Simulation summary

formula; space group; theory; result
BiMnSbO6; #102; r2SCAN+U; "magnitude of the Mn quadrupole coupling constant 24.5 MHz; Mn NQR frequency ν_NQR (highest line) 7.07 MHz; electric field gradient V_zz at Sb 6.74 ×10²¹ V/m²; asymmetry parameter of the electric field gradient at Sb 0.01; magnitude of the Sb quadrupole coupling constant 88.4 MHz; Sb NQR frequency ν_NQR (highest line) 26.5 MHz"
BaYNiTe3; #12; r2SCAN+rVV10; "magnitude of the Ni quadrupole coupling constant 47.1 MHz; Ni NQR frequency ν_NQR (highest line) 23.6 MHz"
SrTiPt2Al; #119; r2SCAN; "magnitude of the Ti quadrupole coupling constant 11.2 MHz; Ti NQR frequency ν_NQR (highest line) 2.40 MHz; electric field gradient V_zz at Al 0.73 ×10²¹ V/m²; asymmetry parameter of the electric field gradient at Al 0.00; magnitude of the Al quadrupole coupling constant 2.59 MHz; Al NQR frequency ν_NQR (highest line) 0.778 MHz"
La2RuZn; #11; r2SCAN; "magnitude of the Zn quadrupole coupling constant 11.6 MHz; Zn NQR frequency ν_NQR (highest line) 3.44 MHz"
CsNa(NO3)2; #15; r2SCAN; "magnitude of the Na quadrupole coupling constant 0.528 MHz; Na NQR frequency ν_NQR (highest line) 0.267 MHz; electric field gradient V_zz at N -0.25 ×10²¹ V/m²; asymmetry parameter of the electric field gradient at N 0.35; magnitude of the N quadrupole coupling constant 0.124 MHz; N NQR frequency ν_NQR (highest line) 0.104 MHz"
La(SeH)2Cl; P21/m; r2SCAN; "magnitude of the Cl quadrupole coupling constant 7.92 MHz; Cl NQR frequency ν_NQR (highest line) 4.10 MHz"
Co2TaGa; #194; r2SCAN; "magnitude of the Ta quadrupole coupling constant 1062 MHz; Ta NQR frequency ν_NQR (highest line) 227 MHz; electric field gradient V_zz at Ga 10.1 ×10²¹ V/m²; asymmetry parameter of the electric field gradient at Ga 0.16; magnitude of the Ga quadrupole coupling constant 41.7 MHz; Ga NQR frequency ν_NQR (highest line) 20.9 MHz"
Zn2NiAsO6; #15; r2SCAN+U; "magnitude of the Ni quadrupole coupling constant 15.5 MHz; Ni NQR frequency ν_NQR (highest line) 7.78 MHz; electric field gradient V_zz at As -1.10 ×10²¹ V/m²; asymmetry parameter of the electric field gradient at As 0.55; magnitude of the As quadrupole coupling constant 8.30 MHz; As NQR frequency ν_NQR (highest line) 4.35 MHz"
Na2PdCr2O8; P-1; r2SCAN; "magnitude of the Cr quadrupole coupling constant 3.19 MHz; Cr NQR frequency ν_NQR (highest line) 1.83 MHz"
SrCuSbS3; #11; r2SCAN; "magnitude of the Cu quadrupole coupling constant 8.27 MHz; Cu NQR frequency ν_NQR (highest line) 4.32 MHz; electric field gradient V_zz at Sb -5.29 ×10²¹ V/m²; asymmetry parameter of the electric field gradient at Sb 0.23; magnitude of the Sb quadrupole coupling constant 69.5 MHz; Sb NQR frequency ν_NQR (highest line) 20.6 MHz"
CaMgHgCl6; #163; r2SCAN+rVV10; "magnitude of the Mg quadrupole coupling constant 0.174 MHz; Mg NQR frequency ν_NQR (highest line) 0.052 MHz; electric field gradient V_zz at Cl -8.79 ×10²¹ V/m²; asymmetry parameter of the electric field gradient at Cl 0.55; magnitude of the Cl quadrupole coupling constant 17.4 MHz; Cl NQR frequency ν_NQR (highest line) 9.12 MHz"
LaScAu4Al2; #166; r2SCAN; "magnitude of the Sc quadrupole coupling constant 0.880 MHz; Sc NQR frequency ν_NQR (highest line) 0.189 MHz; electric field gradient V_zz at Al 1.85 ×10²¹ V/m²; asymmetry parameter of the electric field gradient at Al 0.00; magnitude of the Al quadrupole coupling constant 6.57 MHz; Al NQR frequency ν_NQR (highest line) 1.97 MHz"
C12H10Cl2N2; #14; r2SCAN+rVV10; "magnitude of the Cl quadrupole coupling constant 67.9 MHz; Cl NQR frequency ν_NQR (highest line) 34.0 MHz"
ScZr2B6; P6/mmm; r2SCAN; "magnitude of the Zr quadrupole coupling constant 17.5 MHz; Zr NQR frequency ν_NQR (highest line) 5.25 MHz; electric field gradient V_zz at B 0.24 ×10²¹ V/m²; asymmetry parameter of the electric field gradient at B 0.41; magnitude of the B quadrupole coupling constant 0.236 MHz; B NQR frequency ν_NQR (highest line) 0.121 MHz"
NaCuPS4; #140; r2SCAN; "magnitude of the S quadrupole coupling constant 27.7 MHz; S NQR frequency ν_NQR (highest line) 14.7 MHz"
Bi2ZnTiO6; P4mm; r2SCAN; "magnitude of the Zn quadrupole coupling constant 19.7 MHz; Zn NQR frequency ν_NQR (highest line) 5.92 MHz; electric field gradient V_zz at Ti 0.52 ×10²¹ V/m²; asymmetry parameter of the electric field gradient at Ti 0.00; magnitude of the Ti quadrupole coupling constant 3.12 MHz; Ti NQR frequency ν_NQR (highest line) 0.668 MHz"
La2MnTiS6; #14; r2SCAN; "magnitude of the Mn quadrupole coupling constant 19.3 MHz; Mn NQR frequency ν_NQR (highest line) 5.40 MHz; electric field gradient V_zz at Ti 2.05 ×10²¹ V/m²; asymmetry parameter of the electric field gradient at Ti 0.21; magnitude of the Ti quadrupole coupling constant 12.3 MHz; Ti NQR frequency ν_NQR (highest line) 2.62 MHz"
SrAlH5; #57; r2SCAN; "magnitude of the Al quadrupole coupling constant 9.30 MHz; Al NQR frequency ν_NQR (highest line) 2.77 MHz"
ScCuZn; #189; r2SCAN; "magnitude of the Zn quadrupole coupling constant 3.06 MHz; Zn NQR frequency ν_NQR (highest line) 0.864 MHz"
NaMgMn2O4; #2; r2SCAN+U; "magnitude of the Mg quadrupole coupling constant 6.39 MHz; Mg NQR frequency ν_NQR (highest line) 1.74 MHz"
PbSbO2Br; #63; r2SCAN; "magnitude of the Br quadrupole coupling constant 26.0 MHz; Br NQR frequency ν_NQR (highest line) 13.7 MHz"
Sc3NiGa3Sn2; P-62m; r2SCAN; "magnitude of the Ni quadrupole coupling constant 2.34 MHz; Ni NQR frequency ν_NQR (highest line) 1.17 MHz; electric field gradient V_zz at Ga -7.04 ×10²¹ V/m²; asymmetry parameter of the electric field gradient at Ga 0.51; magnitude of the Ga quadrupole coupling constant 29.1 MHz; Ga NQR frequency ν_NQR (highest line) 15.2 MHz"
CaLaPtGe2; C2/m; r2SCAN; "magnitude of the La quadrupole coupling constant 35.3 MHz; La NQR frequency ν_NQR (highest line) 7.47 MHz"
BaAg10Zn2; #69; r2SCAN; "magnitude of the Zn quadrupole coupling constant 6.82 MHz; Zn NQR frequency ν_NQR (highest line) 1.85 MHz"